When CsFe2PdCl8 (C2/m) is calculated with HSE06, the largest absolute integrated magnetization in any Fe atomic sphere is 3.89 Bohr magnetons, the largest absolute integrated magnetization in any Pd atomic sphere is 0.58 Bohr magnetons and the largest absolute integrated magnetization in any Cl atomic sphere is 0.14 Bohr magnetons.
We ran HSE06 on RbCuFe2Br8 (C2/m) and found that its largest absolute integrated magnetization in any Fe atomic sphere is 3.91 Bohr magnetons and its largest absolute integrated magnetization in any Br atomic sphere is 0.12 Bohr magnetons.